| Crystal | Space group | Theory | Net magnetic moment [μB per formula unit] |
|---|---|---|---|
| Mn3Pd3Au2 | Pmmm, orthorhombic | DFT-r2SCAN | 5.0 |
| cesium magnesium fluoride (CsMgF3) | P63/mmc, hexagonal | r²SCAN0 | 0.00 |